{"compound": "hexagonal aluminum antimonate (AlSbO4)", "space_group": "P63mc, hexagonal", "method": "optB88-vdW", "cell volume [Å³]": 297.5, "number of atoms in the cell": 12}
{"compound": "cubic perovskite rubidium cobalt fluoride", "method": "r2SCAN+rVV10", "unit-cell volume [Å³]": 68.40, "number of formula units Z": 1}
{"compound": "cubic potassium triiodomercurate (KHgI3)", "space_group": "Pm-3m, cubic", "method": "r2SCAN", "volume of the conventional unit cell [Å³]": 214.0, "number of atoms in the cell": 5, "volume per atom [Å³]": 42.80}
{"compound": "hexagonal germanium ditelluride (GeTe2)", "space_group": "P63mc, hexagonal", "method": "r2SCAN+rVV10", "cell volume (6 atoms) [Å³]": 163.4}
{"compound": "SrNiC", "space_group": "C2/m", "method": "r2SCAN", "volume of the conventional unit cell (Z = 18) [Å³]": 974.2}
{"compound": "Hf2Ni2Pd", "space_group": "P4/mbm", "method": "r2SCAN", "unit cell volume [Å³]": 155.0, "number of atoms in the cell": 10}
{"compound": "cubic NiAl2", "space_group": "Fm-3m, cubic", "method": "r2SCAN", "volume of the unit cell (12 atoms) [Å³]": 178.8}
{"compound": "orthorhombic Tl2GeClBr3", "space_group": "Immm, orthorhombic", "method": "GAM", "cell volume V (Z = 2) [Å³]": 513.1, "volume per atom [Å³]": 36.65}
{"compound": "rocksalt magnesia", "method": "PBE+D3(BJ)", "cell volume V [Å³]": 74.05, "number of atoms in the cell": 8, "volume per atom [Å³]": 9.256}
{"compound": "tetragonal Ga2AlP2As", "space_group": "I-4m2, tetragonal", "method": "PET-OMAD-S (machine-learned potential)", "cell volume (Z = 2) [Å³]": 252.6}
{"compound": "tetragonal HfNbC2", "space_group": "P4/mmm, tetragonal", "method": "PBE", "unit-cell volume (Z = 1) [Å³]": 47.47}
{"compound": "Li2AuO2", "space_group": "C2/m", "method": "r2SCAN", "volume of the conventional unit cell [Å³]": 227.6, "number of atoms in the cell": 20, "volume per atom [Å³]": 11.38}
{"compound": "rhombohedral Cs5CuBi2", "space_group": "R-3m, rhombohedral", "method": "BEEF-vdW", "cell volume V (hexagonal axes, Z = 3) [Å³]": 1227, "volume per atom [Å³]": 51.14}
{"compound": "monoclinic VMn4Ga", "space_group": "C2/m, monoclinic", "method": "r2SCAN", "unit-cell volume (12 atoms) [Å³]": 171.8, "volume per atom [Å³]": 14.32}
{"compound": "In2AlN3", "space_group": "Cmc21", "method": "HSE06", "conventional cell volume (Z = 4) [Å³]": 323.8, "volume per atom [Å³]": 13.49}
{"compound": "MoRu", "space_group": "Pm-3m", "method": "PBE", "volume of the unit cell (2 atoms) [Å³]": 30.10}
{"compound": "hexagonal WTiRu6", "space_group": "P-6m2, hexagonal", "method": "HSEsol", "volume of the conventional unit cell [Å³]": 108.4, "number of formula units Z": 1}
{"compound": "orthorhombic BeZnS2", "space_group": "Pmn21, orthorhombic", "method": "sX-LDA", "conventional cell volume (8 atoms) [Å³]": 132.7}
{"compound": "B8 beryllium telluride", "method": "N12", "volume of the conventional unit cell [Å³]": 74.29, "number of atoms in the cell": 4}
{"compound": "orthorhombic PZT 50/50 (Pb2ZrTiO6)", "space_group": "Amm2, orthorhombic", "method": "SevenNet-l3i5 (machine-learned potential)", "unit-cell volume [Å³]": 289.8, "number of atoms in the cell": 20}
{"compound": "hexagonal ScIr3B4", "space_group": "P63/m, hexagonal", "method": "r2SCAN+rVV10", "unit cell volume [Å³]": 170.9, "number of atoms in the cell": 16}
{"compound": "cubic V6PdPt", "space_group": "Pm-3, cubic", "method": "OFR2", "cell volume V (Z = 1) [Å³]": 108.0}
{"compound": "rhombohedral Na2SnTeO6", "space_group": "R3, rhombohedral", "method": "r2SCAN+rVV10", "unit cell volume (hexagonal axes) [Å³]": 384.0, "number of formula units Z": 3}
{"compound": "triclinic BaPb", "space_group": "P-1, triclinic", "method": "HSE06", "conventional cell volume [Å³]": 306.2, "number of formula units Z": 4, "volume per atom [Å³]": 38.27}
{"compound": "orthorhombic Ag2ZnGeS2Te2", "space_group": "Fmm2, orthorhombic", "method": "PBEsol", "cell volume (Z = 4) [Å³]": 800.7}
{"compound": "tetragonal Ba4H4At3I", "space_group": "I4mm, tetragonal", "method": "optB86b-vdW", "unit cell volume [Å³]": 702.1, "number of atoms in the cell": 24}
{"compound": "Mg3CuZn2O6", "space_group": "Cm", "method": "PBEsol", "unit cell volume [Å³]": 282.1, "number of formula units Z": 2}
{"compound": "Pt2AcO4", "space_group": "I41/a", "method": "PBEsol", "conventional cell volume [Å³]": 380.0, "number of atoms in the cell": 28}
{"compound": "cubic Sc3AlO", "space_group": "Pm-3m, cubic", "method": "r2SCAN+rVV10", "volume of the conventional unit cell (Z = 1) [Å³]": 82.95, "volume per atom [Å³]": 16.59}
{"compound": "monoclinic Na2MoCl5F", "space_group": "Cm, monoclinic", "method": "PBEsol", "cell volume (Z = 2) [Å³]": 404.1, "volume per atom [Å³]": 22.45}
{"compound": "ScAlIn2O6", "space_group": "R3", "method": "r2SCAN", "unit cell volume (hexagonal axes) [Å³]": 340.9, "number of atoms in the cell": 30, "volume per atom [Å³]": 11.36}
{"compound": "orthorhombic Li7Ir2Pb", "space_group": "Cmmm, orthorhombic", "method": "r2SCAN", "cell volume V (Z = 2) [Å³]": 319.6}